Calculated properties

P42/mnm GeO2(100) on Fm-3m ScN(100) by r²SCAN+rVV10 with HSE06 band edges => ΔEv (film relative to the substrate) -2.90 eV, ΔEc (film relative to the substrate) -0.0747 eV
Y5BiSb4 [I4/m, tetragonal] by r2SCAN => bulk modulus 63 GPa